DFT results

compound, space group, method, result
YZr5N6, C2/m, PBEsol, cell volume 290.9 Å³; number of formula units Z 2; volume per atom 12.12 Å³
Ni2GeSi, #11, PBE, unit cell volume 105.0 Å³; number of formula units Z 2